Task: estimate the MACE-MPA-0+D3(BJ) (machine-learned potential) result for monoclinic InSb3STe5 [Pm, monoclinic] (on the lattice of BiSb3STe5).
Answer: lowest zone-center optical phonon frequency (negative if imaginary) 31.91 cm^-1

Q: What does Stillinger-Weber (force field) give for orthorhombic ordered Cd0.25Hg0.75S0.25Te0.75 [Amm2, orthorhombic] (+0.8% biaxial strain in the (001) plane)?
A: The lowest zone-center optical phonon frequency (negative if imaginary) is 42.24 cm^-1.

Task: estimate the PBEsol result for Ti10PbSi [C2/m] (remark: doubtful: it relaxed to a cell whose proportions differ from the given one's by over 8%).
Answer: lowest zone-center optical phonon frequency (negative if imaginary) 64.07 cm^-1

Q: What does PBEsol give for MgZn2In2Se6 [P1]?
A: The lowest zone-center optical phonon frequency (negative if imaginary) is 43.28 cm^-1.

Q: What does PET-OMat-S (machine-learned potential) give for tetragonal BaSiN2 [I-42d, tetragonal] (+2.4% biaxial strain in the (110) plane)?
A: The lowest zone-center optical phonon frequency (negative if imaginary) is 62.42 cm^-1.

Q: What does r²SCAN give for orthorhombic MoNAs [Cmc2_1, orthorhombic]?
A: The lowest zone-center optical phonon frequency (negative if imaginary) is 150.2 cm^-1.

Q: What does HSE06 give for orthorhombic ReMoB2 [Amm2, orthorhombic] (on the lattice of ReCrB2)?
A: The lowest zone-center optical phonon frequency (negative if imaginary) is 197.3 cm^-1.

Q: What does HSE06 give for tetragonal ZrPdAg2 [I4/mmm, tetragonal]?
A: The lowest zone-center optical phonon frequency (negative if imaginary) is 104.7 cm^-1.

Q: What does r2SCAN+D3(BJ) give for trigonal Zr2SnPtSe8 [P3m1, trigonal] (+3% biaxial strain in the (0001) plane, other dimensions held)?
A: The lowest zone-center optical phonon frequency (negative if imaginary) is 13.94 cm^-1.

Q: What does r²SCAN give for tetragonal AuCuAsO4 [I-4, tetragonal]?
A: The lowest zone-center optical phonon frequency (negative if imaginary) is 77.65 cm^-1.

Task: estimate the LDA result for δ-titanium(III) nitride (+1% biaxial strain in the (111) plane).
Answer: lowest zone-center optical phonon frequency (negative if imaginary) 536.3 cm^-1

Q: What does PBEsol give for orthorhombic YSc2InN4 [Pmmm, orthorhombic]?
A: The lowest zone-center optical phonon frequency (negative if imaginary) is 114.3 cm^-1.

Task: estimate the PBEsol result for tetragonal VZnAl2 [I-4m2, tetragonal].
Answer: lowest zone-center optical phonon frequency (negative if imaginary) 177.1 cm^-1

Task: estimate the PBEsol result for LaNi3Cu2 [P6/mmm] (-1.2% biaxial strain in the (0001) plane).
Answer: lowest zone-center optical phonon frequency (negative if imaginary) 51.96 cm^-1

Task: estimate the r²SCAN result for tetragonal CaAl2Te4 [I422, tetragonal].
Answer: lowest zone-center optical phonon frequency (negative if imaginary) 49.80 cm^-1, orientation-averaged phonon thermal conductivity at 300 K 1.100 W/(m K), κL perpendicular to c at 300 K 0.596 W/(m K), lattice thermal conductivity in the c direction at 300 K 2.109 W/(m K) and direction-averaged lattice contribution to the thermal conductivity at 300 K with every element isotopically pure 1.107 W/(m K)

Q: What does optB88-vdW give for trigonal zirconium(IV) molybdate (ZrMo2O8) [P-3m1, trigonal] (remark: doubtful: it relaxed to a cell whose proportions differ from the given one's by over 8%)?
A: The lowest zone-center optical phonon frequency (negative if imaginary) is 52.07 cm^-1.

Task: estimate the PBEsol result for half-Heusler ZrIrAs.
Answer: lowest zone-center optical phonon frequency (negative if imaginary) 175.3 cm^-1, orientation-averaged phonon thermal conductivity at 300 K 13.35 W/(m K) and direction-averaged lattice contribution to the thermal conductivity at 300 K with every element isotopically pure 13.66 W/(m K)

Q: What does r²SCAN give for fergusonite lanthanum orthoniobate (+2% biaxial strain in the (010) plane)?
A: The lowest zone-center optical phonon frequency (negative if imaginary) is 104.4 cm^-1, the mean high-frequency relative permittivity is 4.371 and the zero-frequency electronic refractive index (directional average) is 2.091.
As measured, unstrained LaNbO4 (fergusonite, C2/c) has a refractive index of 2.187 (single crystal, greatest principal value).

Task: estimate the PBEsol result for orthorhombic Sc3As2S [Immm, orthorhombic] (at 5 GPa).
Answer: lowest zone-center optical phonon frequency (negative if imaginary) 110.6 cm^-1

Q: What does PET-OMat-S (machine-learned potential) give for hexagonal tungsten diarsenide (WAs2) [P6_422, hexagonal]?
A: The lowest zone-center optical phonon frequency (negative if imaginary) is -77.71 cm^-1.

Task: estimate the PET-OMat-S (machine-learned potential) result for tetragonal Sr2Se3 [I4_1md, tetragonal] (at 1 GPa).
Answer: lowest zone-center optical phonon frequency (negative if imaginary) 26.62 cm^-1

Q: What does PET-OMat-S+D3(BJ) (machine-learned potential) give for monoclinic ordered In0.5Ga0.5Cl3 [C2, monoclinic]?
A: The lowest zone-center optical phonon frequency (negative if imaginary) is 66.86 cm^-1.

Task: estimate the r²SCAN result for orthorhombic HfPSe [Immm, orthorhombic].
Answer: lowest zone-center optical phonon frequency (negative if imaginary) 89.25 cm^-1

Task: estimate the SevenNet-l3i5+D3(BJ) (machine-learned potential) result for orthorhombic calcium indium oxide (CaIn2O4) [Cmcm, orthorhombic] (+1.5% biaxial strain in the (100) plane, other dimensions held).
Answer: lowest zone-center optical phonon frequency (negative if imaginary) 46.59 cm^-1

Task: estimate the PBEsol result for monoclinic BeMg3SeTeS2 [Cm, monoclinic] (-0.8% uniaxial strain along [010]).
Answer: lowest zone-center optical phonon frequency (negative if imaginary) 58.14 cm^-1, mean high-frequency relative permittivity 5.108 and zero-frequency electronic refractive index (directional average) 2.260

Task: estimate the r²SCAN result for triclinic ordered Mg0.5Hg0.5PbAs1.5P0.5 [P1, triclinic] (on the lattice of MgHgSn2As3P).
Answer: lowest zone-center optical phonon frequency (negative if imaginary) 26.02 cm^-1

Q: What does r²SCAN give for monoclinic Y5Ge [C2/m, monoclinic]?
A: The lowest zone-center optical phonon frequency (negative if imaginary) is 29.54 cm^-1.

Q: What does r²SCAN give for Ti2ZnN [P63/mmc] (+2.4% uniaxial strain along [1-100])?
A: The lowest zone-center optical phonon frequency (negative if imaginary) is 83.25 cm^-1.

Task: estimate the rev-vdW-DF2 result for trigonal germanium(II) sulfide (GeS) [P3m1, trigonal].
Answer: lowest zone-center optical phonon frequency (negative if imaginary) 228.0 cm^-1

Q: What does PET-OMat-S (machine-learned potential) give for Sc4InYN6 [C2/m]?
A: The lowest zone-center optical phonon frequency (negative if imaginary) is 129.4 cm^-1, the orientation-averaged phonon thermal conductivity at 300 K is 8.204 W/(m K) and the direction-averaged lattice contribution to the thermal conductivity at 300 K with every element isotopically pure is 8.208 W/(m K).

Task: estimate the PBEsol result for cubic CrCu3 [Fm-3m, cubic] (remark: not the ground state).
Answer: lowest zone-center optical phonon frequency (negative if imaginary) 168.8 cm^-1

Q: What does r²SCAN give for rhombohedral zinc silicon diarsenide (ZnSiAs2) [R3m, rhombohedral]?
A: The lowest zone-center optical phonon frequency (negative if imaginary) is 67.32 cm^-1.